[r2SCAN] InPd3Ba in Imma: Ba-site Vzz = 0.36 ×10²¹ V/m², Ba quadrupolar asymmetry parameter ηQ = 0.71, size of the Ba NMR quadrupolar coupling CQ = 2.04 MHz, position of the highest-frequency peak in the barium NQR spectrum = 1.10 MHz, In-site Vzz = -23.1 ×10²¹ V/m², In quadrupolar asymmetry parameter ηQ = 0.00
[r2SCAN] Ga3Au2Y2 in C2/m: Y-site Vzz = 1.62 ×10²¹ V/m², Y quadrupolar asymmetry parameter ηQ = 0.61
[r2SCAN] Sn2Cu2Gd in P4/nmm: Gd-site Vzz = 5.29 ×10²¹ V/m², Gd quadrupolar asymmetry parameter ηQ = 0.00, size of the Gd NMR quadrupolar coupling CQ = 163 MHz, position of the highest-frequency peak in the gadolinium NQR spectrum = 81.3 MHz
[r2SCAN] MgNi3C in Pm-3m: Mg-site Vzz = 0.00 ×10²¹ V/m², Ni-site Vzz = 1.86 ×10²¹ V/m², Ni quadrupolar asymmetry parameter ηQ = 0.00, size of the Ni NMR quadrupolar coupling CQ = 7.28 MHz, position of the highest-frequency peak in the nickel NQR spectrum = 3.64 MHz, C-site Vzz = 0.00 ×10²¹ V/m²
[r2SCAN] CuAu-ordered GaInP2 in P-4m2: In-site Vzz = -3.30 ×10²¹ V/m², In quadrupolar asymmetry parameter ηQ = 0.00, size of the In NMR quadrupolar coupling CQ = 61.7 MHz, position of the highest-frequency peak in the indium NQR spectrum = 10.3 MHz, Ga-site Vzz = 1.53 ×10²¹ V/m², Ga quadrupolar asymmetry parameter ηQ = 0.00
[r2SCAN+rVV10] SnCa8N2 in Immm: Sn-site Vzz = 18.0 ×10²¹ V/m², Sn quadrupolar asymmetry parameter ηQ = 0.16, N-site Vzz = -0.51 ×10²¹ V/m², N quadrupolar asymmetry parameter ηQ = 0.57, size of the N NMR quadrupolar coupling CQ = 0.251 MHz, position of the highest-frequency peak in the nitrogen NQR spectrum = 0.224 MHz
[r2SCAN] CrCoNi2 in I-4m2: Cr-site Vzz = -0.89 ×10²¹ V/m², Cr quadrupolar asymmetry parameter ηQ = 0.00, size of the Cr NMR quadrupolar coupling CQ = 3.23 MHz, position of the highest-frequency peak in the chromium NQR spectrum = 1.61 MHz, Co-site Vzz = -0.87 ×10²¹ V/m², Co quadrupolar asymmetry parameter ηQ = 0.00
[r2SCAN] V2W5 in C2/m: V-site Vzz = 0.24 ×10²¹ V/m², V quadrupolar asymmetry parameter ηQ = 0.19, size of the V NMR quadrupolar coupling CQ = 0.307 MHz, position of the highest-frequency peak in the vanadium NQR spectrum = 0.065 MHz
[r2SCAN] Al3GaMg2 in R-3m: Mg-site Vzz = -0.25 ×10²¹ V/m², Mg quadrupolar asymmetry parameter ηQ = 0.00, size of the Mg NMR quadrupolar coupling CQ = 1.20 MHz, position of the highest-frequency peak in the magnesium NQR spectrum = 0.360 MHz, Ga-site Vzz = -2.66 ×10²¹ V/m², Ga quadrupolar asymmetry parameter ηQ = 0.00
[r2SCAN] lithium dihydrogen phosphite in Pna21: Li-site Vzz = 0.093 ×10²¹ V/m², Li quadrupolar asymmetry parameter ηQ = 0.21, size of the Li NMR quadrupolar coupling CQ = 0.090 MHz, position of the highest-frequency peak in the lithium NQR spectrum = 0.045 MHz, P-site Vzz = 4.61 ×10²¹ V/m², P quadrupolar asymmetry parameter ηQ = 0.28
[r2SCAN] Au6Pd5Fe in Immm: Fe-site Vzz = 5.05 ×10²¹ V/m², Fe quadrupolar asymmetry parameter ηQ = 0.00
[r2SCAN+rVV10] CsPrZnTe3 in Cmcm: Cs-site Vzz = 2.15 ×10²¹ V/m², Cs quadrupolar asymmetry parameter ηQ = 0.78, size of the Cs NMR quadrupolar coupling CQ = 0.178 MHz, position of the highest-frequency peak in the cesium NQR spectrum = 0.036 MHz, Zn-site Vzz = -3.12 ×10²¹ V/m², Zn quadrupolar asymmetry parameter ηQ = 0.45
[r2SCAN+rVV10] C14H13O5P in P-1: P-site Vzz = -3.66 ×10²¹ V/m², P quadrupolar asymmetry parameter ηQ = 0.39
[r2SCAN] Al3In2Ba3 in P63/mmc: In-site Vzz = -2.32 ×10²¹ V/m², In quadrupolar asymmetry parameter ηQ = 0.00, size of the In NMR quadrupolar coupling CQ = 43.3 MHz, position of the highest-frequency peak in the indium NQR spectrum = 7.21 MHz, Al-site Vzz = 0.78 ×10²¹ V/m², Al quadrupolar asymmetry parameter ηQ = 0.72
[r2SCAN] K2Pd(CO3)2 in C2/m: K-site Vzz = 1.04 ×10²¹ V/m², K quadrupolar asymmetry parameter ηQ = 0.28, size of the K NMR quadrupolar coupling CQ = 1.52 MHz, position of the highest-frequency peak in the potassium NQR spectrum = 0.770 MHz, C-site Vzz = 2.95 ×10²¹ V/m², C quadrupolar asymmetry parameter ηQ = 0.42
[r2SCAN] aluminium tantalate in I41/a: Al-site Vzz = 3.49 ×10²¹ V/m², Al quadrupolar asymmetry parameter ηQ = 0.00, size of the Al NMR quadrupolar coupling CQ = 12.4 MHz, position of the highest-frequency peak in the aluminum NQR spectrum = 3.71 MHz, Ta-site Vzz = 16.2 ×10²¹ V/m², Ta quadrupolar asymmetry parameter ηQ = 0.00